Calculated properties

## MgTi2Pt2 (Immm, No. 71)
PBEsol results
density of states within about 0.2 eV of the Fermi level: 0.897 states/eV per atom
spin polarisation near the Fermi level: 38.27 %
shear modulus (Hill average): 46.83 GPa
Young's modulus (Hill average): 127.5 GPa
largest spin moment on one atom: 0.320 μB
Drude plasma energy (mean over directions): 3.364 eV

## Zr2RuSi2 (Immm, No. 71), +1% uniaxial deformation along [001]
TM results
density of states within about 0.2 eV of the Fermi level: 0.554 states/eV per atom
energy relative to the unstrained cell: 1.475 meV/atom
uniaxial stress, positive in tension: 2.896 GPa

## NiAl4 (I4/m, No. 87), biaxially strained by +2.4% in the (001) plane
HSE06 results
density of states within about 0.2 eV of the Fermi level: 0.331 states/eV per atom
energy relative to the unstrained cell: 8.966 meV/atom
mean in-plane stress, positive in tension: 4.059 GPa

## W3Ag (Pm-3m, No. 221)
MS0 results
density of states within about 0.2 eV of the Fermi level: 0.536 states/eV per atom
mean Fermi velocity: 6.530 10⁵ m/s

## SrLa2Hg3 (P4/mmm, No. 123), strained +1.5% in shear between [100] and [001]
HSE06 results
density of states within about 0.2 eV of the Fermi level: 0.770 states/eV per atom
energy relative to the unstrained cell: 0.403 meV/atom
shear stress: 0.316 GPa

## Pt3SeS3Te2 (P3m1), -1.2% biaxial strain in the (0001) plane
optB88-vdW results
density of states within about 0.2 eV of the Fermi level: 0.311 states/eV per atom

## WTa (Fd-3m, No. 227), using the WMo cell parameters
HSE03 results
density of states within about 0.2 eV of the Fermi level: 0.616 states/eV per atom

## Nb (Cccm, No. 66)
HSE12s+SOC results
density of states within about 0.2 eV of the Fermi level: 0.805 states/eV per atom